Simulation summary

bismuth nickel gallium oxide Bi4NiGa7O18 in P2 by PBE+U (remark: another spin order may be lower) => net moment 0.99 μB/formula unit
tantalum vanadium oxide TaVO5 in P4/n by DFT-r2SCAN => total spin moment 0.00 μB per formula unit
Ni4O(PO4)2 in P2_1/c by r2SCAN+U (remark: the magnetic order is undecided) => total spin moment 4.00 μB per formula unit
lutetium nickel boride Lu3Ni11B4 in P6/mmm by DFT-PBE => magnetic moment 0.00 μB per formula unit
CsVMoCl6 in P3m1 by r2SCAN+rVV10 => total magnetic moment 0.00 μB/formula unit
Pd-Tl-Pb compound PdTl2Pb2 in P4/mnc by DFT-r2SCAN => net moment per formula unit 0.00 μB
half-Heusler TiFeSb by DFT-r2SCAN => magnetic moment 0.98 μB per formula unit
CsClO4 in Pnma by DFT-r2SCAN => magnetic moment per formula unit 0.00 μB